Formula & Space group & Method & Reflectance at 450 nm [%] & Reflectance at 550 nm [%] & Reflectance at 633 nm [%] & Reflectance at 650 nm [%] \\
\hline
Y2Mg2Pd3 & C2/m & r2SCAN & 45 & 52 & 62 & 63 \\
La3Ge3Cl2 & C2/m & r²SCAN+rVV10 & 39 & 38 & 36 & 35 \\
Ag1 Ge1 S2 & Pmn2₁, orthorhombic & r2SCAN & 25 & 27 & 32 & 33 \\
BaNiPdGe2 & I-4m2 & r2SCAN & 42 & 40 & 54 & 57 \\
LaHf5 & P-62m & r2SCAN & 58 & 58 & 59 & 59 \\
Al1 C1 Sm3 & Pm-3m, cubic & r2SCAN & 58 & 46 & 49 & 49 \\
In3 Mg8 Sn2 & Cmmm, orthorhombic & r2SCAN & 72 & 65 & 61 & 60 \\
Ga16 Ir7 Zr6 & Fm-3m, cubic & r2SCAN & 55 & 54 & 50 & 49 \\
Cd1 Ga1 Sm1 & P-62m, hexagonal & r2SCAN & 57 & 57 & 53 & 53 \\
Te6 Y5 & C2/m, monoclinic & r²SCAN+rVV10 & 24 & 20 & 12 & 10 \\
Pt5AlSb & P4/mmm & r2SCAN & 67 & 67 & 65 & 65 \\
Ge2 In1 Sb1 Te5 & P3m1, trigonal & r²SCAN+rVV10 & 64 & 58 & 57 & 57 \\
La2Mg3Zn2 & C2/m & r2SCAN & 63 & 67 & 65 & 64 \\
Cu2 Sc2 Sn1 & P4/mbm, tetragonal & r2SCAN & 50 & 52 & 54 & 55 \\
La2Ru5B4 & Fmmm & r2SCAN & 46 & 43 & 44 & 44 \\
Hf1 Rh2 Sr1 & P4/mmm, tetragonal & r2SCAN & 40 & 45 & 51 & 52 \\
Ge1 Hf4 Pt1 & P4/mcc, tetragonal & r2SCAN & 48 & 51 & 51 & 51 \\
Ba1 Pt2 Zn3 & C2/m, monoclinic & r2SCAN & 50 & 56 & 63 & 64 \\
Hf3Ru3GeAs2 & P-62m & r2SCAN & 50 & 50 & 53 & 52 \\
Mo1 Rh1 V2 & Cmcm, orthorhombic & r2SCAN & 61 & 65 & 66 & 66 \\
Mg3Pd12Al & P4/mmm & r2SCAN & 60 & 60 & 59 & 59 \\
Sc3Zn2Al & P4/mmm & r2SCAN & 50 & 53 & 57 & 57 \\
Ca1 Pd2 Sb1 & R-3m, rhombohedral & r2SCAN & 27 & 47 & 59 & 61 \\
Ag2 La2 Y1 & P4/mbm, tetragonal & r2SCAN & 46 & 59 & 61 & 62 \\
SrNi2Rh & R3m & r2SCAN & 52 & 55 & 57 & 58 \\
Ru2 W1 & C2/m, monoclinic & r2SCAN & 63 & 67 & 65 & 65 \\
Mg5 Ni1 Y1 & Cmcm, orthorhombic & r2SCAN & 71 & 72 & 70 & 70 \\
Hf1 Mg3 Sc4 & P4/mmm, tetragonal & r2SCAN & 51 & 52 & 58 & 59 \\
ScFeCo2C & P4/mmm & r2SCAN & 47 & 50 & 48 & 48 \\
EuCuSb & P63/mmc & r2SCAN & 46 & 52 & 46 & 45 \\
Hf1 Si2 Ta2 & P4/mbm, tetragonal & r2SCAN & 48 & 53 & 55 & 55 \\
MgMnPt4Al2 & R-3m & r2SCAN & 43 & 50 & 64 & 66 \\